At the DFT-PBEsol level, GaAlSb2 (I-42d) shows a minimum optical phonon frequency ω_min at the Γ point (imaginary modes negative) of 55.22 cm^-1 and a heat capacity Cp at 300 K of 93.36 J/(mol K).
At the PBEsol+DMFT level, a (100) film of FeGe2 (about 9 Å thick, with Pb for the outermost Ge) shows a Sommerfeld constant of 23.778 mJ/(mol K²).
According to PET-MAD, harmonic, at constant volume, on a structure that the potential relaxed and DFT didn't, Sr2Mg3O5 (Pmmn) has a constant-volume heat capacity CV at 298 K (MLIP, harmonic approximation) of 198 J/(mol K).
According to DFT-r2SCAN, Fe2HfGe (Fm-3m) has a phonon contribution to the entropy (T = 50 K) of 5.2 J/(mol K), a phonon contribution to the entropy (T = 100 K) of 27.2 J/(mol K), a phonon contribution to the entropy (T = 200 K) of 74.4 J/(mol K), a phonon contribution to the entropy (T = 298 K) of 109.2 J/(mol K), a phonon contribution to the entropy (T = 600 K) of 175.6 J/(mol K) and a phonon contribution to the entropy (T = 1000 K) of 226.0 J/(mol K).
According to PBEsol+DMFT, V3RhGaTe8 (R3m, no. 160) has a Sommerfeld constant of 101.65 mJ/(mol K²).
According to DFT-r2SCAN, Cr (Pm-3n) has a dimensionless electron–phonon coupling (EPC) strength λ of 0.28, a relative contribution of the three lowest phonon branches to λ of 12 %, a superconducting Tc of 0.00 K, an anisotropic superconducting transition temperature of 0.00 K, a renormalized Sommerfeld coefficient γ0(1 + λep) of 1.3 mJ/(K² mol of formula units) and a N_↑(EF) + N_↓(EF) of 0.43 per eV per atom. In the lab, Cr (Im-3m) shows an electron–phonon coupling constant of 0.13 (femtosecond pump-probe reflectivity). In the lab, Cr (bcc, Im-3m) shows a Sommerfeld coefficient of 1.4 mJ/(mol K²). In the lab, Cr (phase not stated) shows a superconducting temperature of 1.5 K (approximate, thin film; bulk not superconducting).
According to DFT-r2SCAN, CaLu2O4 (Fd-3m, no. 227) has a phonon contribution to the entropy (T = 50 K) of 11.9 J/(mol K), a phonon contribution to the entropy (T = 100 K) of 40.6 J/(mol K), a phonon contribution to the entropy (T = 200 K) of 102.2 J/(mol K), a phonon contribution to the entropy (T = 298 K) of 154.7 J/(mol K), a phonon contribution to the entropy (T = 600 K) of 263.9 J/(mol K) and a phonon contribution to the entropy (T = 1000 K) of 350.0 J/(mol K).
At the DFT-r2SCAN level, CrPt5 (P-62m, no. 189) shows an energy above hull (E_hull) of 91 meV atom⁻¹, a cohesion energy of 5.46 eV per atom, a density of states at the Fermi level of 1.19 per eV per atom, an unenhanced Sommerfeld coefficient γ of 16.86 mJ/(mol K²), a crystal density of 18.81 g/cm3 and an E_form (SOC) of -0.140 eV per atom.
At the DFT-r2SCAN level, Sr2YPd9 (R-3m, no. 166) shows an energy above hull (E_hull) of 71 meV atom⁻¹, a cohesion energy of 4.30 eV per atom, a density of states at the Fermi level of 0.55 per eV per atom, an unenhanced Sommerfeld coefficient γ of 15.5 mJ/(mol K²) and a crystal density of 8.95 g/cm3.
According to r2SCAN+rVV10, KReBr6 (C2/c) has an energy above hull (E_hull) of 16 meV atom⁻¹, a cohesion energy of 3.01 eV per atom, a density of states at the Fermi level of 0.35 per eV per atom, an unenhanced Sommerfeld coefficient γ of 6.56 mJ/(mol K²), a crystal density of 4.82 g/cm3 and an E_form (SOC) of -0.774 eV per atom.
At the r2SCAN+rVV10 level, non-crystalline Hf0.79Mg0.16La0.05O1.815 (remark: a learned potential made the glass) shows a S_vib at T = 300 K of 2.45 k_B per atom and a zero-point energy of 66.8 meV atom⁻¹.
At the DFT-r2SCAN level, ZrPt5 (Cmmm, no. 65) shows an energy above hull (E_hull) of 13 meV atom⁻¹, a cohesion energy of 6.44 eV per atom, a density of states at the Fermi level of 0.65 per eV per atom, an unenhanced Sommerfeld coefficient γ of 9.18 mJ/(mol K²), a crystal density of 18.45 g/cm3 and an E_form (SOC) of -0.731 eV per atom.
At the DFT-r2SCAN level, Fe3CoAs4 (Pm, no. 6) shows an energy above hull (E_hull) of 61 meV atom⁻¹, a cohesion energy of 3.89 eV per atom, a density of states at the Fermi level of 0.34 per eV per atom, an unenhanced Sommerfeld coefficient γ of 6.48 mJ/(mol K²) and a crystal density of 7.87 g/cm3.
At the r2SCAN+rVV10 level, antifluorite K2S shows a heat capacity Cv at 50 K of 29.1 J/(mol K), a heat capacity Cv at 100 K of 55.5 J/(mol K), a heat capacity Cv at 200 K of 69.0 J/(mol K), a heat capacity Cv at 298 K of 72.0 J/(mol K), a heat capacity Cv at 600 K of 74.1 J/(mol K) and a heat capacity Cv at 1000 K of 74.7 J/(mol K). Experimentally, K2S (Fm-3m) has a heat capacity of 74.68 J/(mol K) (298.15 K).
According to DFT-r2SCAN, TiMo3Ga2C2 (P3m1) has an energy above hull (E_hull) of 69 meV atom⁻¹, a cohesion energy of 5.66 eV per atom, a density of states at the Fermi level of 0.42 per eV per atom, an unenhanced Sommerfeld coefficient γ of 8.00 mJ/(mol K²) and a crystal density of 7.83 g/cm3.
At the PBEsol+DMFT level, RuCu5Al4 (P3m1, no. 156) shows a Sommerfeld constant of 14.42 mJ/(mol K²).